Computed values

crystal  space group  system  theory  remark  result
Ba2SiGeO6  P21, No. 4  -  DFT (PBEsol)  -  GH 27.51 GPa; Young's modulus (Voigt–Reuss–Hill average) 71.20 GPa; ω_max(Γ) of the simulation cell 984.1 cm^-1; formation energy referenced to the P212121 phases of BaSiO3 and BaGeO3 3.824 meV atom⁻¹; Poisson's ratio (Hill) 0.294; longitudinal sound speed in the polycrystalline material 4.428 km s⁻¹
amorphous (HfO2)0.72(SiO2)0.222(La2O3)0.058  -  -  r²SCAN+rVV10  a learned potential made the glass  average Hf Born effective charge Z* 4.85 e; average La Born effective charge Z* 4.24 e; average O Born effective charge Z* -2.31 e; average Si Born effective charge Z* 3.48 e
Ti2W2C3  C2/m, No. 12  -  SCAN+rVV10  doubtful: it includes the strain energy of another functional's geometry  enthalpy of formation -0.58 eV/atom
Zr3Pd4Bi2Sb2  I-42m, No. 121  electrons as charge carriers  HSE06+SOC  -  (PF/τ)_max (300 K) 12 ×10¹⁰ W/(m K² s); (PF/τ)_max (600 K) 37 ×10¹⁰ W/(m K² s); (PF/τ)_max (900 K) 63 ×10¹⁰ W/(m K² s)
AgCuPS4  I-4, No. 82  -  PET-OMAD-S (machine-learned potential)  -  GH 9.46 GPa; Young's modulus (Voigt–Reuss–Hill average) 26.48 GPa; elastic stiffness c11 53.84 GPa; elastic stiffness c12 34.67 GPa; elastic stiffness c13 42.13 GPa; elastic stiffness c33 48.91 GPa
Rb2KTiCl6  Immm, No. 71  -  r²SCAN+U+rVV10  -  net magnetization 0.10 Bohr magnetons per atom
RhSbS  Pmn21, No. 31  ε_[100] = +1.5%, uniaxial  r2SCAN meta-GGA  -  largest Sb–ligand distance in the first coordination shell 2.574 Å; strain averaged over the two transverse directions -0.449 %
MgLuCuP2  P3m1, No. 156  -  TASK  -  hole eff. mass (directional harmonic avg.) 0.268 m0
SrRhF6  R-3, No. 148  -  r²SCAN+SOC  -  magnetocrystalline anisotropy energy per unit volume -7.02 MJ/m³; E_MAE -5.4 meV per magnetic atom; spin-only magnetisation 0.09 T
Ga3BN2As2  Cm, No. 8  point defect N_{B}^{×}, pure-element reservoirs, 32-atom supercell  r2SCAN meta-GGA  -  defect formation enthalpy ΔHf 4.12 eV
La3CuAg  Cmcm  -  r2SCAN meta-GGA  -  modulus of elasticity in shear 19.3 GPa; tensile modulus 50.0 GPa; Poisson coefficient 0.30; crystallographic density Dx 6.81 g cm⁻³; modulus of hydrostatic compression 40.8 GPa; elastic anisotropy (universal index) 0.10
Ga4AlP2Bi3  R3m, No. 160  -  r2SCAN meta-GGA  -  crystallographic density Dx 6.123 g cm⁻³; mean NN distance 2.516 Å; a-axis length 4.229 Å; lattice parameter c 52.25 Å; mean bond length between the Bi site and its 4 nearest neighbours 2.680 Å
CoSb2-type iridium dinitride  -  ε = +1% along [010], all other strain components zero  MS1  -  hole eff. mass (directional harmonic avg.) 0.392 m0
HfZrCo4  F-43m, No. 216  -  MACE-MPA-0 (machine-learned potential)  -  longitudinal sound speed in the polycrystalline material 4.833 km s⁻¹; transverse sound velocity vt of the polycrystalline aggregate 2.156 km s⁻¹; θD from the mean sound velocity 302.5 K
CsScW2O8  P-3m1, No. 164  -  HSE06 hybrid DFT  -  calculated energy gap 5.79 eV
PtCu8Au2  Immm, No. 71  -  r2SCAN meta-GGA  -  density of states at the Fermi level with spin-orbit coupling 0.31 per eV per atom
Ca2AlGe  Amm2, No. 38  -  r2SCAN meta-GGA  -  K0 45 GPa
YAuZn2  Cmcm, No. 63  -  r2SCAN meta-GGA  -  unscreened free-electron (Drude) plasma energy 4.80 eV; smallest principal value of unscreened ħω_p 4.38 eV; lowest-energy plasmon 11.69 eV; −ε1/ε2 at 633 nm 0.31; percentage of solar radiation absorbed by an opaque slab 38 %; luminous transmittance of a 10 nm thick film 31 %
KNdS2  R-3m, No. 166  -  r²SCAN+rVV10  4f levels left out  ∂Eg/∂p -44.1 meV/GPa; calculated band-gap deformation potential dE_g/d ln V 1.97 eV; calculated rate of change of the minimum vertical gap with the natural logarithm of volume 2.12 eV; modulus of hydrostatic compression 44.7 GPa
Ga2Al3P4As  Imm2, No. 44  under biaxial strain of -1.2% in the (010) plane  r2SCAN meta-GGA  without LO-TO splitting  highest-frequency Γ mode without LO–TO splitting 474 cm^-1
(10-11)-oriented Chevrel phase CaMo6S8 surface  -  -  r2SCAN meta-GGA  -  γ_surf 0.54 J/m2
Cd2MnTe3  I-4m2  -  r²SCAN+rVV10  -  net magnetization 0.00 Bohr magnetons per atom
Zr6Al2GaC3  C2/m, No. 12  under biaxial strain of -1% in the (001) plane  r2SCAN meta-GGA  -  a-axis length 5.695 Å; lattice parameter b 9.862 Å; lattice parameter c 7.477 Å; crystallographic density Dx 5.780 g cm⁻³; mean NN distance 2.467 Å; min. Zr–1NN distance 2.285 Å
Ni2Si on Si(001), with segregated Ge  -  -  r²SCAN with HSE06 band edges  this method failed its lab check  electron barrier height 0.56 eV; hole barrier height 0.56 eV
CsRbNpO4  I4mm  237Np Mössbauer spectrum  r2SCAN meta-GGA  -  δIS (Np, rel. to NpAl2) -58 mm/s
MgTi2NiIr2Al2  P-4m2, No. 115  -  r2SCAN meta-GGA  -  mean atomic volume 14.3 Å^3/atom
PbSnS2  Pmc21  -  r²SCAN+rVV10  -  nearest-neighbour bond length d(Sn–S) 2.56 Å; nearest-neighbour bond length d(Pb–S) 2.80 Å
V6MnGa  Pm-3, No. 200  -  r2SCAN meta-GGA  -  single-crystal elastic constant C11 318 GPa; single-crystal elastic constant C12 91.0 GPa; single-crystal elastic constant C44 87.3 GPa
SrSF6  C2, No. 5  -  HISS+SOC  -  calculated energy gap 7.19 eV
alpha-aluminum(III) oxide  -  C_{Al}–Ge_{Al}  r2SCAN meta-GGA  C_Al–Ge_Al(-2) has rearranged away from the named sites; the host may rearrange around C_Al–Ge_Al(-2)  (0/2−) level relative to the valence band maximum 4.39 eV
Cs2Au2Tl2O  C2/m, No. 12  -  HSE06 hybrid DFT  -  calculated SOC-corrected band gap 0.00 eV
anti-CdI2-type Ti2O  P-3m1  dilute Cu solute  r2SCAN meta-GGA  it replaces Ti; with a chemical potential of -0.33 eV for the replaced atom  enthalpy of dissolution of the solute from its elemental form 1.60 eV